Computed values

Task: estimate the r²SCAN result for Sr2MnN3 (Cmce).
Answer: E_f -0.92 eV per atom

Task: estimate the r²SCAN result for NaGdGe38Se8S32 (P-1).
Answer: E_f -0.24 eV per atom

Task: estimate the r²SCAN result for V6C3N (R3).
Answer: E_f -0.76 eV per atom

Q: What does r²SCAN give for CsPdP4O12 (#4)?
A: The E_f is -2.06 eV per atom.

Q: What does PET-MAD-S 1.6 (machine-learned potential) give for the Ca-Cu-Au-Sn compound CaCuAuSn2 (#13) (2:2 superlattice)?
A: The E_f is -0.40 eV per atom.

Q: What does r²SCAN give for PbZrO4 (I41/a)?
A: The E_f is -2.31 eV per atom.

Task: estimate the r2SCAN+U result for BaSrCeFeO6 (#216).
Answer: E_f -2.78 eV per atom

Task: estimate the HSE06 result for Mg6TiO8 (magnesium titanium oxide) (#225).
Answer: E_f -2.87 eV per atom

Task: estimate the r²SCAN result for RhAgCu6 (Pmm2).
Answer: E_f 0.09 eV per atom

Task: estimate the r²SCAN result for the Ca-Cu-Ga compound CaCu2Ga2 (#129).
Answer: E_f -0.34 eV per atom

Q: What does r2SCAN+D3(BJ) give for LaSeCl (#59)?
A: The E_f is -2.51 eV per atom.

Task: estimate the mBEEF result for KInS (potassium indium sulfide) (#11).
Answer: E_f -0.83 eV per atom